Computed values

| compound | symmetry | functional | remark | total spin moment [μB/formula unit] |
|---|---|---|---|---|
| TiGe$_{2}$O$_{6}$ | Pbcn, orthorhombic | r²SCAN | - | 0.00 |
| Cu5V2O10 | P-1 | r²SCAN+U | - | 0.00 |
| Hg7Sn | P-6m2 | r²SCAN+rVV10 | - | 0.00 |
| HfZrTi2Cr2Ru2 | P-4m2 | PBEsol | another spin order may be lower | 2.83 |
| In$_{5}$TiSc$_{4}$ | P4/mmm, tetragonal | r²SCAN | - | 0.00 |
| Pt$_{2}$Cr | I4/mmm, tetragonal | MS1 | - | 0.00 |
| CrLi$_{4}$Cl$_{6}$F | R3, rhombohedral | r²SCAN+U | the magnetic order is undecided | 0.00 |
| Rb2InTiCl6 | P21/c | r²SCAN+U+rVV10 | - | 1.0 |